Simulation summary

According to revTPSS, LaRu4P12 in Im-3, cubic has a unit cell volume (Z = 2) of 520.5 Å³ and a volume per atom of 15.31 Å³. According to vdW-DF2, NaCaScF6 in P3, trigonal has a unit cell volume of 108.4 Å³ and a number of atoms in the cell of 9. At the OFR2 level, Mg2Rh in I4/mmm, tetragonal shows a unit cell volume of 99.24 Å³ and a number of atoms in the cell of 6. At the r2SCAN meta-GGA level, RuSi2 in P4/mmm shows a unit cell volume (3 atoms) of 42.78 Å³. At the PET-OMat-S (machine-learned potential) level, WMoC2 in Pmm2, orthorhombic shows a unit cell volume of 41.97 Å³ and a number of atoms in the cell of 4. At the r²SCAN+rVV10 level, Fr2Mn2BrCl5 in Amm2, orthorhombic (remark: not the ground state) shows a unit cell volume of 586.8 Å³ and a number of formula units Z of 2. According to GGA-PBEsol, In2Te in Cmcm, orthorhombic has a unit cell volume (12 atoms) of 353.4 Å³. According to r²SCAN+rVV10, TiOSe in P4/nmm has a unit cell volume of 90.78 Å³ and a number of atoms in the cell of 6. At the r2SCAN meta-GGA level, Y2Mg3Ag in Pmm2 shows a unit cell volume (Z = 1) of 149.7 Å³. At the r2SCAN meta-GGA level, Ag2GeS3 in Cmc21 shows a unit cell volume of 535.2 Å³ and a number of atoms in the cell of 24. According to r2SCAN meta-GGA, marshite (copper(I) iodide) has a unit cell volume (Z = 4) of 218.5 Å³. According to GGA-PBEsol, Cd2Mg4S3Se3 in P3m1, trigonal has a unit cell volume (Z = 1) of 299.8 Å³. According to r2SCAN meta-GGA, LiAgP2 in C2/m, monoclinic has a unit cell volume of 152.1 Å³ and a number of atoms in the cell of 8. At the rev-vdW-DF2 level, TiHf2S3Se3 in P3m1 shows a unit cell volume (Z = 1) of 201.4 Å³ and a volume per atom of 22.38 Å³. At the r2SCAN meta-GGA level, Ta3Nb5 in P4/mmm, tetragonal shows a unit cell volume (8 atoms) of 144.1 Å³. At the r²SCAN+rVV10 level, Ag2InAlTe4 in I-4 shows a unit cell volume of 509.0 Å³ and a number of atoms in the cell of 16. According to r2SCAN meta-GGA, CdIn4Sn4 in Cm, monoclinic has a unit cell volume of 477.3 Å³ and a number of atoms in the cell of 18. According to HSE06 hybrid DFT, Pd3FeAg2 in P4/mmm, tetragonal has a unit cell volume (Z = 1) of 93.85 Å³. According to MACE-MPA-0 (machine-learned potential), Sr2TiPbO6 in Fm-3m, cubic has a unit cell volume of 555.6 Å³ and a number of formula units Z of 4. At the TPSS level, GeSi2N4 in R3m shows a unit cell volume (hexagonal axes) of 372.4 Å³ and a number of atoms in the cell of 42. According to SG4, In4PAsSb2 in P-42m has a unit cell volume of 243.4 Å³, a number of formula units Z of 1 and a volume per atom of 30.42 Å³. According to r2SCAN meta-GGA, YTh3C2As2 in R-3m, rhombohedral has a unit cell volume (hexagonal axes) of 539.5 Å³ and a number of atoms in the cell of 24. At the GGA-PBEsol level, Pd5Li in Cmmm shows a unit cell volume of 169.0 Å³ and a number of formula units Z of 2. At the rSCAN level, SnTiBr6 in Fm-3m shows a unit cell volume (Z = 4) of 1280 Å³ and a volume per atom of 40.01 Å³.